Calculated properties

formula & space group & system & functional & remark & result & experiment \\
\hline
Chevrel phase MgMo$_6$S$_8$ & - & - & DFT (r2SCAN) & - & bulk modulus 74 GPa & - \\
TiAl/β-Ga$_2$O$_3$($\bar{2}$01) stack & - & - & DFT (r2SCAN) & - & interface energy -3.16 J/m² & - \\
Y4AlGaN6 & C2/m & - & r²SCAN+D3(BJ) & - & mean electronic relative permittivity 8.037; long-wavelength refractive index (mean over directions) 2.835 & - \\
RbTl(SO$_4$)$_2$ & R32 & CB electrons & HSE06 with spin–orbit coupling & - & Seebeck coefficient at 300 K (doping 1e+18 per cm³) -543 μV/K; Seebeck coefficient at 300 K (doping 1e+19 per cm³) -347 μV/K; Seebeck coefficient at 300 K (doping 1e+20 per cm³) -164 μV/K; Seebeck coefficient at 300 K (doping 1e+21 per cm³) -33 μV/K & - \\
BaZn6Si2 & P4/mmm & - & hybrid DFT (HSE06) & - & density of states within about 0.4 eV of the Fermi level 0.232 states/eV per atom & - \\
B33 NiTi & Cmcm & -1.5% isotropic strain within the (001) plane & hybrid DFT (HSE06) & - & computed band gap 0.0 eV & unstrained NiTi (phase not stated): band gap 0 eV (metallic, no gap) \\
Cr$_3$Si/Si(001) stack, with As segregation & - & - & r²SCAN with HSE06 band edges & this method failed its lab check & electron barrier 0.51 eV; hole barrier 0.61 eV & - \\
Zr$_5$GaSb$_2$ & I4/mcm & - & DFT (r2SCAN) & - & unscreened plasma energy of free electrons 2.82 eV; least unscreened plasma energy over polarisations 1.97 eV; lowest plasmon 17.23 eV; sunlight absorbed by an opaque piece 47 %; daylight through a 10 nm film 33 %; width of hyperbolic range 0.00 eV & - \\